Simulation summary

## Cu2GeTe3(010) (Imm2) grown on MgSc2S4(110) (Fd-3m)
r2SCAN+rVV10 results
remark: this method failed a lab check: work of separation
work of separation: 0.527 J/m²

## P63/mmc ZrNi3(10-11) on I4/mmm Ca4Sb2O(001)
r2SCAN+rVV10 results
remark: this method failed a lab check: work of separation
work of separation: 1.79 J/m²

## SiC(110) (F-43m) grown on La2Hf2O7(110) (Fd-3m)
r2SCAN+rVV10 results
work of separation: 1.39 J/m²
shortest distance across: 1.67 Å
interface dipole: 1.46 eV

## CaS(100) (Fm-3m) grown on CaCd2Sb2(0001) (P-3m1)
r2SCAN+rVV10 results
work of separation: 0.695 J/m²
shortest distance across: 2.67 Å
interface dipole: -0.918 eV

## P6/mmm VB2(10-11) on P42/nmc Nb4O5(100)
r2SCAN+rVV10 results
work of separation: 3.33 J/m²
shortest distance across: 2.05 Å
contact potential: 0.50 eV

## OsP2(010) (Pnnm) grown on CuGaSe2(103) (I-42d), coincidence cell 2
r2SCAN+rVV10 results
work of separation: 1.17 J/m²
shortest distance across: 2.15 Å
interface dipole: -0.109 eV

## P4/nmm LiOH(001) on Cmcm MgTi2O5(110)
r2SCAN+rVV10 results
work of separation: 0.61 J/m²
shortest distance across: 1.71 Å
interface dipole: -1.91 eV

## Ca(111) (Fm-3m) grown on CaCd2P2(0001) (P-3m1)
r2SCAN+rVV10 results
remark: this method failed a lab check: work of separation
work of separation: 1.60 J/m²

## InS(010) (Pnnm) grown on AlAs(110) (F-43m)
r2SCAN+rVV10 results
work of separation: 1.28 J/m²
shortest distance across: 2.23 Å
interface dipole: 1.11 eV

## RbAgO(100) (I4/mmm) grown on CuInSe2(103) (I-42d)
r2SCAN+rVV10 results
work of separation: 0.823 J/m²
shortest distance across: 2.04 Å
interface dipole: -2.41 eV

## Sr(001) on LaOCl(001) (matlockite structure)
r2SCAN+rVV10 results
remark: this method failed a lab check: a work of adhesion's change between two substrates
work of separation: 0.350 J/m²
work of adhesion (at most twice the metal's surface energy): 0.345 J/m²
contact angle: 100 degrees

## Pm-3m NiAl(110) on Fm-3m NiO(100)
r2SCAN+rVV10 results
remark: this method failed a lab check: work of separation
work of separation: 1.98 J/m²